Calculated properties

At the GGA-PBEsol level, Pd (Fm-3m) shows a cell volume of 58.34 Å³ and a number of atoms in the cell of 4.
At the HISS level, monoclinic Mo2W3Al (#8) shows a cell volume of 184.7 Å³ and a number of atoms in the cell of 12.